According to SG4, CdPbP2 (I-42d) has a volume of 26.4 Å³ per atom.
According to PET-OMat-S (machine-learned potential), V8Zn (I4/mmm) has a C44 of 35.93 GPa, a ν (Hill average) of 0.402, an isotropic aggregate VP of 5.671 km s⁻¹, a S-wave velocity of the polycrystalline material of 2.296 km s⁻¹ and a Debye temperature ΘD from the average sound velocity of 324.2 K.
At the r²SCAN level, NaSbF6 (Fm-3m) shows an electric field gradient (EFG) Vzz at sodium nuclei of 0.00 ×10²¹ V/m², an electric field gradient (EFG) Vzz at antimony nuclei of 0.00 ×10²¹ V/m², an electric field gradient (EFG) Vzz at fluorine nuclei of 15.9 ×10²¹ V/m² and an EFG asymmetry parameter η at the F site of 0.00.
According to r²SCAN, Sr2RuNbO6 (I4/m) (at 600 K) has a median mean free path (MFP) of heat-conducting phonons of 1.8 nm, a median group velocity of heat-carrying phonons of 3.0 km s⁻¹ and a median lifetime of heat-carrying phonons of 0.63 ps.
At the PET-MAD-S 1.6 (machine-learned potential) level, RuPSe (P21/c) (at 9 GPa) (remark: without LO-TO splitting) shows a highest-frequency Γ mode without LO–TO splitting of 396 cm^-1.
At the HSE level, CaCuF6 (P-1) shows a magnitude of the largest Cu magnetic moment within atomic spheres of 0.57 Bohr magnetons and a magnitude of the largest F magnetic moment within atomic spheres of 0.18 Bohr magnetons.
According to r²SCAN, Ag3OsCl2F6 (C2/m) has a F 2p orbital occupancy per atom of 5.5 and an occupied F 2p band center relative to the valence band maximum of -5.15 eV.
According to r2SCAN+rVV10, PtS2 (R-3m) has an electron density-of-states effective mass of 2.4 m0, an effective density of states for electrons at T = 300 K of 9.2e+19 cm^-3, an energy offset of the second conduction band from the first of 0.55 eV, a hole mass of 1.4 m0, a valence band DOS mass of 6.3 m0 and a 300 K effective density of valence-band states NV of 3.9e+20 cm^-3.
According to PBEsol+D3(BJ), CsAlSe2 (C2/c) has a mh* (harmonic average over directions) of 1.513 m0.
According to r²SCAN, HfZr12Bi3 (Pmmm) has a bulk resistivity times mean free path along the axis where the product is largest of 29.1 ×10⁻¹⁶ Ω m².
At the r2SCAN+rVV10 level, a-(Zr0.35Te0.65)O2 (remark: a learned potential made the glass; this method failed its lab check; its conductivities tend to be low) shows a kAF (T = 600 K) of 0.673 W/(m·K).
At the GGA-PBEsol level, vacancy-ordered double perovskite Cs2PtCl6 (Fm-3m) (at 3 GPa) shows a wavenumber of the lowest-lying optical phonon at the Brillouin zone centre (negative if imaginary) of 61.42 cm^-1, a lattice thermal conductivity (κxx + κyy + κzz)/3 at 300 K of 1.433 W/(m·K) and an orientation-averaged phonon thermal conductivity at 300 K for isotopically pure material of 1.454 W/(m·K).
According to r²SCAN, ZrAu8 (I4/mmm) has a formation energy from the elements of -0.18 eV/atom.
At the r²SCAN level, Mg2Hg2S3Te (Cmmm) shows a formation energy from the elements of -0.71 eV/atom.
At the r²SCAN level, Tl3In2Cl2Br3 (Cm) (+2.4% biaxial strain in the (001) plane) shows a wavenumber of the lowest-lying optical phonon at the Brillouin zone centre (negative if imaginary) of 22.25 cm^-1.
At the r2SCAN+rVV10 level, AuGaTiS4 (P21/c) shows a formation energy from the elements of -0.94 eV/atom.